DFT results

| Crystal | Symmetry | Method | Remark | ΔH_mix relative to AgBSe2 (I-42d) and AgBTe2 (I-42d) [meV per atom] |
|---|---|---|---|---|
| AgBTeSe | I212121 | DFT (LDA) | doubtful: the cell and its end members may not have kept one structure | 6.714 |